DFT results

With r²SCAN, we obtain for intermetallic ZrPt2Cu (P4/mmm, no. 123) a mean imaginary part of the interband dielectric function from 800 to 2500 nm of 11.